DFT results

Formula  Symmetry  System  Functional  Remark  Result
LiSi  I41/a  electrons  HSE06 with spin–orbit coupling  -  largest ratio of power factor to scattering time at 300 K 15 ×10¹⁰ W/(m K² s); largest ratio of power factor to scattering time at 600 K 43 ×10¹⁰ W/(m K² s); largest ratio of power factor to scattering time at 900 K 72 ×10¹⁰ W/(m K² s)
La₂SiO₅  C2/c, #15  holes  HSE06 with spin–orbit coupling  -  largest ratio of power factor to scattering time at 300 K 8.6 ×10¹⁰ W/(m K² s); largest ratio of power factor to scattering time at 600 K 11 ×10¹⁰ W/(m K² s); largest ratio of power factor to scattering time at 900 K 10 ×10¹⁰ W/(m K² s)
Ba8PtSi2O14  C2/m  holes  HSE06 with spin–orbit coupling  The holes are so heavy that they may hop rather than move in bands, which the calculation assumes  largest ratio of power factor to scattering time at 300 K 0.45 ×10¹⁰ W/(m K² s); largest ratio of power factor to scattering time at 600 K 0.24 ×10¹⁰ W/(m K² s); largest ratio of power factor to scattering time at 900 K 0.21 ×10¹⁰ W/(m K² s)
SrB2O4  P21/c  electrons  HSE06 with spin–orbit coupling  -  largest ratio of power factor to scattering time at 300 K 8.7 ×10¹⁰ W/(m K² s); largest ratio of power factor to scattering time at 600 K 23 ×10¹⁰ W/(m K² s); largest ratio of power factor to scattering time at 900 K 38 ×10¹⁰ W/(m K² s)
Mg2HgCdS4  I-42m  electrons  HSE06 with spin–orbit coupling  -  largest ratio of power factor to scattering time at 300 K 1.9 ×10¹⁰ W/(m K² s); largest ratio of power factor to scattering time at 600 K 5.2 ×10¹⁰ W/(m K² s); largest ratio of power factor to scattering time at 900 K 9.3 ×10¹⁰ W/(m K² s)
Zn₄InAs₃  R3̄m, #166  electrons  r2SCAN with spin–orbit coupling  The undoped crystal's own electrons and holes change the coefficient by 10 μV/K or more up to 10²¹ per cm³ at 300 K, up to 10²¹ at 600 K and up to 10²¹ at 900 K, and the second set's often at heavier doping and lower temperature too. Those values hang on the overlap, and on giving electrons and holes the same relaxation time. r2SCAN can close a real gap. HSE06 gives these bands no gap  largest ratio of power factor to scattering time at 300 K 1.4 ×10¹⁰ W/(m K² s); largest ratio of power factor to scattering time at 600 K 5.9 ×10¹⁰ W/(m K² s); largest ratio of power factor to scattering time at 900 K 13 ×10¹⁰ W/(m K² s)
SnSb2Te4  R-3m  electrons  r2SCAN with spin–orbit coupling  The undoped crystal's own electrons and holes change the coefficient by 10 μV/K or more up to 10¹⁸ per cm³ at 300 K, up to 10¹⁹ at 600 K and up to 10²⁰ at 900 K, and the second set's often at heavier doping and lower temperature too. Those values, of which some even have their sign reversed, hang on the gap, and on giving electrons and holes the same relaxation time. r2SCAN usually makes a gap too narrow. HSE06 gives these bands a gap of 0.12 eV  largest ratio of power factor to scattering time at 300 K 31 ×10¹⁰ W/(m K² s); largest ratio of power factor to scattering time at 900 K 120 ×10¹⁰ W/(m K² s)
rhombohedral Bi₂Se₃  -  holes  r2SCAN with spin–orbit coupling  The undoped crystal's own electrons and holes change the coefficient by 10 μV/K or more up to 10¹⁸ per cm³ at 300 K, up to 10¹⁹ at 600 K and up to 10²⁰ at 900 K, and the second set's often at heavier doping and lower temperature too. Those values, of which some even have their sign reversed, hang on the gap, and on giving electrons and holes the same relaxation time. r2SCAN usually makes a gap too narrow. HSE06 gives these bands a gap of 0.09 eV  largest ratio of power factor to scattering time at 300 K 18 ×10¹⁰ W/(m K² s); largest ratio of power factor to scattering time at 600 K 41 ×10¹⁰ W/(m K² s); largest ratio of power factor to scattering time at 900 K 73 ×10¹⁰ W/(m K² s)
Ag2HgSnS4  I-42m  electrons  HSE06 with spin–orbit coupling  -  largest ratio of power factor to scattering time at 300 K 1.4 ×10¹⁰ W/(m K² s); largest ratio of power factor to scattering time at 600 K 3.9 ×10¹⁰ W/(m K² s); largest ratio of power factor to scattering time at 900 K 7.1 ×10¹⁰ W/(m K² s)
BaRu₂Ge₂  Fddd, #70  holes  r2SCAN with spin–orbit coupling  The undoped crystal's own electrons and holes change the coefficient by 10 μV/K or more up to 10²¹ per cm³ at 300 K, up to 10²¹ at 600 K and up to 10²¹ at 900 K, and the second set's often at heavier doping and lower temperature too. Those values hang on the overlap, and on giving electrons and holes the same relaxation time. HSE06 gives these bands no gap  largest ratio of power factor to scattering time at 300 K 8.4 ×10¹⁰ W/(m K² s); largest ratio of power factor to scattering time at 600 K 12 ×10¹⁰ W/(m K² s); largest ratio of power factor to scattering time at 900 K 9.5 ×10¹⁰ W/(m K² s)
Sr2CaAl2As4  C2/m  electrons  HSE06 with spin–orbit coupling  -  largest ratio of power factor to scattering time at 300 K with a thermopower of at least 100 μV/K in magnitude 5.0 ×10¹⁰ W/(m K² s); largest ratio of power factor to scattering time at 600 K with a thermopower of at least 100 μV/K in magnitude 18 ×10¹⁰ W/(m K² s)
Sr₃CaO₄  Pm3̄m, #221  holes  r2SCAN with spin–orbit coupling  -  largest ratio of power factor to scattering time at 300 K 39 ×10¹⁰ W/(m K² s); largest ratio of power factor to scattering time at 600 K 96 ×10¹⁰ W/(m K² s); largest ratio of power factor to scattering time at 900 K 130 ×10¹⁰ W/(m K² s)
Mg₂Al₂Se₅  P3̄m1, #164  holes  HSE06 with spin–orbit coupling  -  largest ratio of power factor to scattering time at 300 K with a thermopower of at least 100 μV/K in magnitude 2.5 ×10¹⁰ W/(m K² s)
AgBi2CuO2Se2  P-4m2  electrons  HSE06 with spin–orbit coupling  -  largest ratio of power factor to scattering time at 300 K with a thermopower of at least 100 μV/K in magnitude 2.5 ×10¹⁰ W/(m K² s); largest ratio of power factor to scattering time at 600 K with a thermopower of at least 100 μV/K in magnitude 10 ×10¹⁰ W/(m K² s); largest ratio of power factor to scattering time at 900 K with a thermopower of at least 100 μV/K in magnitude 26 ×10¹⁰ W/(m K² s)
PdSeO₄  C2/c, #15  holes  r2SCAN with spin–orbit coupling  The undoped crystal's own electrons and holes change the coefficient by 10 μV/K or more up to 10¹⁸ per cm³ at 900 K, and the second set's often at heavier doping and lower temperature too. Those values hang on the gap, and on giving electrons and holes the same relaxation time. r2SCAN usually makes a gap too narrow. HSE06 gives these bands a gap of 3.26 eV; The holes are so heavy that they may hop rather than move in bands, which the calculation assumes  largest ratio of power factor to scattering time at 300 K 14 ×10¹⁰ W/(m K² s); largest ratio of power factor to scattering time at 600 K 15 ×10¹⁰ W/(m K² s); largest ratio of power factor to scattering time at 900 K 13 ×10¹⁰ W/(m K² s)
TlAgSe  Pnma  electrons  r2SCAN with spin–orbit coupling  The undoped crystal's own electrons and holes change the coefficient by 10 μV/K or more up to 10¹⁹ per cm³ at 900 K, and the second set's often at heavier doping and lower temperature too. Those values hang on the gap, and on giving electrons and holes the same relaxation time. r2SCAN usually makes a gap too narrow. HSE06 gives these bands a gap of 0.99 eV  largest ratio of power factor to scattering time at 300 K with a thermopower of at least 100 μV/K in magnitude 9.3 ×10¹⁰ W/(m K² s); largest ratio of power factor to scattering time at 600 K with a thermopower of at least 100 μV/K in magnitude 34 ×10¹⁰ W/(m K² s)
Li₂PtF₆  P4₂/mnm, #136  electrons  HSE06 with spin–orbit coupling  -  largest ratio of power factor to scattering time at 300 K 34 ×10¹⁰ W/(m K² s); largest ratio of power factor to scattering time at 600 K 36 ×10¹⁰ W/(m K² s); largest ratio of power factor to scattering time at 900 K 33 ×10¹⁰ W/(m K² s)
AgSO3F  P21  electrons  r2SCAN with spin–orbit coupling  -  largest ratio of power factor to scattering time at 600 K 8.5 ×10¹⁰ W/(m K² s); largest ratio of power factor to scattering time at 900 K 16 ×10¹⁰ W/(m K² s)
Al2SiTe  I-42d  holes  HSE06 with spin–orbit coupling  -  largest ratio of power factor to scattering time at 300 K 10 ×10¹⁰ W/(m K² s); largest ratio of power factor to scattering time at 600 K 36 ×10¹⁰ W/(m K² s); largest ratio of power factor to scattering time at 900 K 65 ×10¹⁰ W/(m K² s)
Ag₂TiTeO₆  R3, #146  electrons  HSE06 with spin–orbit coupling  -  largest ratio of power factor to scattering time at 300 K with a thermopower of at least 100 μV/K in magnitude 3.2 ×10¹⁰ W/(m K² s); largest ratio of power factor to scattering time at 600 K with a thermopower of at least 100 μV/K in magnitude 11 ×10¹⁰ W/(m K² s)
KH₃F₄  R3̄c, #167  electrons  HSE06 with spin–orbit coupling  -  largest ratio of power factor to scattering time at 300 K 3.2 ×10¹⁰ W/(m K² s); largest ratio of power factor to scattering time at 600 K 9.0 ×10¹⁰ W/(m K² s); largest ratio of power factor to scattering time at 900 K 16 ×10¹⁰ W/(m K² s)
SeS₂  P1, #1  electrons  r2SCAN with spin–orbit coupling  -  largest ratio of power factor to scattering time at 300 K 8.8 ×10¹⁰ W/(m K² s); largest ratio of power factor to scattering time at 600 K 26 ×10¹⁰ W/(m K² s); largest ratio of power factor to scattering time at 900 K 41 ×10¹⁰ W/(m K² s)
Hg₃CdSe₄  Pmn2₁, #31  holes  r2SCAN with spin–orbit coupling  The undoped crystal's own electrons and holes change the coefficient by 10 μV/K or more up to 10¹⁹ per cm³ at 300 K, up to 10²⁰ at 600 K and up to 10²⁰ at 900 K, and the second set's often at heavier doping and lower temperature too. Those values, of which some even have their sign reversed, hang on the gap, and on giving electrons and holes the same relaxation time. r2SCAN can close a real gap. HSE06 gives these bands a gap of 0.21 eV  largest ratio of power factor to scattering time at 300 K 5.7 ×10¹⁰ W/(m K² s); largest ratio of power factor to scattering time at 600 K 18 ×10¹⁰ W/(m K² s); largest ratio of power factor to scattering time at 900 K 32 ×10¹⁰ W/(m K² s)
HgZnTe₂  Cm, #8  holes  HSE06 with spin–orbit coupling  -  largest ratio of power factor to scattering time at 300 K with a thermopower of at least 100 μV/K in magnitude 4.5 ×10¹⁰ W/(m K² s); largest ratio of power factor to scattering time at 600 K with a thermopower of at least 100 μV/K in magnitude 15 ×10¹⁰ W/(m K² s)
Ag₂CdSnSe₂S₂  Fmm2, #42  holes  r2SCAN with spin–orbit coupling  The undoped crystal's own electrons and holes change the coefficient by 10 μV/K or more up to 10¹⁹ per cm³ at 600 K and up to 10²⁰ at 900 K, and the second set's often at heavier doping and lower temperature too. Those values, of which some even have their sign reversed, hang on the gap, and on giving electrons and holes the same relaxation time. r2SCAN usually makes a gap too narrow. HSE06 gives these bands a gap of 0.91 eV  largest ratio of power factor to scattering time at 300 K 16 ×10¹⁰ W/(m K² s); largest ratio of power factor to scattering time at 600 K 40 ×10¹⁰ W/(m K² s); largest ratio of power factor to scattering time at 900 K 60 ×10¹⁰ W/(m K² s)
Na₂TiOS₂  P2₁/c, #14  holes  r2SCAN with spin–orbit coupling  -  largest ratio of power factor to scattering time at 300 K 8.6 ×10¹⁰ W/(m K² s); largest ratio of power factor to scattering time at 600 K 12 ×10¹⁰ W/(m K² s); largest ratio of power factor to scattering time at 900 K 13 ×10¹⁰ W/(m K² s)
LiHoS₂  R3̄m, #166  electrons  r2SCAN with spin–orbit coupling  -  largest ratio of power factor to scattering time at 300 K 12 ×10¹⁰ W/(m K² s); largest ratio of power factor to scattering time at 600 K 32 ×10¹⁰ W/(m K² s); largest ratio of power factor to scattering time at 900 K 57 ×10¹⁰ W/(m K² s)
Ag6TaVS8  P-4m2  holes  HSE06 with spin–orbit coupling  -  largest ratio of power factor to scattering time at 300 K 17 ×10¹⁰ W/(m K² s); largest ratio of power factor to scattering time at 600 K 40 ×10¹⁰ W/(m K² s); largest ratio of power factor to scattering time at 900 K 54 ×10¹⁰ W/(m K² s)
InGa₃N₄  P3m1, #156  electrons  HSE06 with spin–orbit coupling  -  largest ratio of power factor to scattering time at 300 K 1.7 ×10¹⁰ W/(m K² s); largest ratio of power factor to scattering time at 600 K 4.5 ×10¹⁰ W/(m K² s); largest ratio of power factor to scattering time at 900 K 8.1 ×10¹⁰ W/(m K² s)
bertrandite Be₄Si₂O₇(OH)₂  -  holes  HSE06 with spin–orbit coupling  -  largest ratio of power factor to scattering time at 300 K 14 ×10¹⁰ W/(m K² s); largest ratio of power factor to scattering time at 600 K 18 ×10¹⁰ W/(m K² s); largest ratio of power factor to scattering time at 900 K 20 ×10¹⁰ W/(m K² s)
Ca2Mg2As2O  I4/mmm  holes  HSE06 with spin–orbit coupling  -  largest ratio of power factor to scattering time at 300 K 13 ×10¹⁰ W/(m K² s); largest ratio of power factor to scattering time at 600 K 50 ×10¹⁰ W/(m K² s); largest ratio of power factor to scattering time at 900 K 93 ×10¹⁰ W/(m K² s)
Pb₃O₄  Pbam, #55  electrons  HSE06 with spin–orbit coupling  -  largest ratio of power factor to scattering time at 300 K 5.7 ×10¹⁰ W/(m K² s); largest ratio of power factor to scattering time at 600 K 15 ×10¹⁰ W/(m K² s); largest ratio of power factor to scattering time at 900 K 25 ×10¹⁰ W/(m K² s)